DFT results

Ag₅(SeO₄)F₂ (Amm2, orthorhombic) was studied in DFT (r2SCAN), where its N(E_F) equals 0.074 per eV per atom.

Within DFT (r2SCAN), the tungsten nitride W₅N₆ (P6₃/mcm, hexagonal) is found to have a N(E_F) of 0.070 per eV per atom.